Calculated properties

## C<sub>22</sub>H<sub>32</sub>Cl<sub>2</sub>Cu<sub>2</sub>N<sub>6</sub>O<sub>10</sub> in P-1
HSE06 results
magnitude of the largest Cu magnetic moment within atomic spheres: 0.68 Bohr magnetons